[PBE] CsCl-type HgLi: cell volume V = 37.15 Å³, number of atoms in the cell = 2
[r2SCANh] CdHgTeSe in R3m: unit cell volume (hexagonal axes) = 383.0 Å³, number of atoms in the cell = 12
[PET-MAD-S 1.6 (machine-learned potential)] Y3InN4 in Pm-3m: conventional cell volume (8 atoms) = 114.0 Å³, volume per atom = 14.25 Å³
[PET-OMat-S (machine-learned potential)] scandium phosphide (ScP) in P63/mmc: volume of the unit cell (4 atoms) = 77.69 Å³
[r2SCAN] Cr-Zn compound CrZn3 in I4/mmm: conventional cell volume = 227.8 Å³, number of atoms in the cell = 16
[r2SCAN] Sr2SiO4 in I4/mmm: unit cell volume = 168.0 Å³, number of formula units Z = 2
[r2SCAN] cesium lithium cerium chloride (CsLi2CeCl6) in R-3: unit cell volume (hexagonal axes) = 979.3 Å³, number of atoms in the cell = 30, volume per atom = 32.64 Å³
[r2SCAN] manganese niobium nitride (MnNb4N5) in Cmcm: unit cell volume = 423.2 Å³, number of atoms in the cell = 40
[r2SCAN+rVV10] lithium praseodymium silver phosphide (LiPrAg2P2) in P-3m1: volume of the conventional unit cell = 109.9 Å³, number of atoms in the cell = 6
[HSE06] MoZrW2C4 in P2/m: conventional cell volume = 85.83 Å³, number of formula units Z = 1
[r2SCAN] gallium aluminum phosphide (Ga3AlP4) in Cm: unit-cell volume = 325.0 Å³, number of atoms in the cell = 16
[HSE06+D3(BJ)] V2CP2 in C2/m: unit cell volume (10 atoms) = 107.3 Å³
[r2SCAN] In5BN6 in P3m1: conventional cell volume (Z = 1) = 170.0 Å³, volume per atom = 14.17 Å³
[PBEsol] lanthanum gold germanide (LaAuGe) in P-6m2: volume of the unit cell = 69.68 Å³, number of atoms in the cell = 3
[HSE06] cesium sodium mercury telluride (CsNaHgTe2) in I-4m2: volume of the conventional unit cell (Z = 2) = 368.6 Å³
[WC] Mg4PCl5 in P-62m: conventional cell volume (10 atoms) = 242.9 Å³
[r2SCAN] Ta-Nb compound Ta2Nb in Fmmm: volume of the conventional unit cell = 216.5 Å³, number of atoms in the cell = 12
[PBEsol] CoGaSn in Ima2: unit cell volume (12 atoms) = 189.1 Å³
[r2SCAN] Pb2Si6CGe7 in P3m1: unit cell volume = 352.5 Å³, number of formula units Z = 1
[LDA] CaGeO3 perovskite in Pnma: cell volume = 202.4 Å³, number of formula units Z = 4
[r2SCAN] Sr-Ni-Pd compound Sr9Ni2Pd19 in R-3m: unit cell volume (hexagonal axes) = 1762 Å³, number of atoms in the cell = 90
[MACE-MPA-0 (machine-learned potential)] TaNbCo6 in Amm2: volume of the conventional unit cell (16 atoms) = 195.3 Å³
[PBEsol] hafnium titanium niobium nitride (HfTi3NbN5) in I4mm: conventional cell volume = 200.9 Å³, number of atoms in the cell = 20
[PET-OMat-S (machine-learned potential)] gold silicide (Au2Si) in P63/mmc (remark: doubtful: it relaxed to a cell whose proportions differ from the given one's by over 8%): conventional cell volume = 104.1 Å³, number of formula units Z = 2, volume per atom = 17.34 Å³